We ran r2SCAN meta-GGA on Cl as an interstitial at the interface of Ge on Si0.25Ge0.75(001) (1.59×10¹⁴ per cm²) (remark: another sort of site lies lower; the alloy is an ordered stand-in) and found that its segregation energy (from the interior of Si0.25Ge0.75) is -0.01 eV, its segregation energy (from the interior of Ge) is -0.16 eV and its partition energy (inside Ge less inside Si0.25Ge0.75) is 0.14 eV.
When CoSi2(001)/Si0.5Ge0.5(001) interface with Pd substituted for Co (sheet concentration of 1.62×10¹⁴ atoms/cm²) is calculated with HSE06 hybrid DFT (remark: the contact is strongly strained; an idealized interface; the same calculation in r2SCAN failed its lab check), the segregation energy (from the interior of CoSi2) is 0.23 eV.